| Crystal | Symmetry | Functional | Remark | Result |
|---|---|---|---|---|
| CeCuPb | P6$_3$/mmc, no. 194 | DFT (r2SCAN) | - | largest spin moment within a sphere 1.07 μB; best other order less best altermagnet -5.9 meV per magnetic atom |
| Si0.25Ge0.75/Si0.875Sn0.125 on Si0.25Ge0.75(001) | - | HSE06 + SOC | - | electron barrier from the first layer into the second -0.407 eV; calculated first layer's gap 0.925 eV |
| Rb3CoAg2H9 | R-3m | DFT (r2SCAN) | - | electrons per atom (filled shells, Rb 4p) 6.0; band centre from the Fermi level (filled shells, Rb 4p) -11.14 eV; electrons per atom (filled shells, Co 3d) 7.9; band centre from the Fermi level (filled shells, Co 3d) -1.25 eV; electrons per atom (filled shells, Ag 4d) 9.8; band centre from the Fermi level (filled shells, Ag 4d) -4.15 eV |
| Ag$_2$SnTeSe$_2$ | Cmc2$_1$, no. 36 | r²SCAN + SOC | The undoped crystal's own electrons and holes change the coefficient by 10 μV/K or more up to 10¹⁸ per cm³ at 300 K, up to 10¹⁹ at 600 K and up to 10²⁰ at 900 K, and the second set's often at heavier doping and lower temperature too. Those values, of which some even have their sign reversed, hang on the gap, and on giving electrons and holes the same relaxation time. r2SCAN usually makes a gap too narrow. HSE06 gives these bands a gap of 0.63 eV | undoped Seebeck coefficient (c, 300 K) -249 μV/K; undoped Seebeck coefficient (c, 600 K) -136 μV/K; undoped Seebeck coefficient (c, 900 K) -93 μV/K |